First-principles data

Compound; Space group; Functional; Result
Rb3CrCl7; P4/mbm; DFT-r2SCAN; mean spins with what they induce (Cr) 2.01 μB
Nb₂CuLaO₇Br; P4/mmm, #123; DFT-r2SCAN; mean spins with what they induce (Cu) 0.85 μB
TlMnVF6; C2; r2SCAN+U; "mean spins with what they induce (Mn) 5 μB; mean spins with what they induce (V) 2 μB"
Ga₄Sc₄Y₅; I4/m, #87; DFT-r2SCAN; mean spins with what they induce (Sc) 0.12 μB
Fe₂Sr₃O₅Cl₂; I4/mmm, #139; DFT-r2SCAN; mean spins with what they induce (Fe) 4.61 μB
PbNi₆Y₁₂; Im3̄, #204; DFT-r2SCAN; mean spins with what they induce (Ni) 0.30 μB
MnRb₂P₂S₆; P2₁/c, #14; r2SCAN+rVV10; mean spins with what they induce (Mn) 5 μB
LaMnN3; C2/m; DFT-r2SCAN; mean spins with what they induce (Mn) 2.52 μB